Calculated properties

| Compound | Symmetry | Theory | Remark | Unit cell volume [Å³] | Number of atoms in the cell |
|---|---|---|---|---|---|
| LiNbSe3 | C2/m, #12 | SevenNet-l3i5 (machine-learned potential) | doubtful: it relaxed to a cell whose proportions differ from the given one's by over 8% | 476.7 | 20 |